r2SCAN+SOC gives V₅Cr₄Ga in P4/mmm a MCA energy of -0.016 meV per magnetic atom.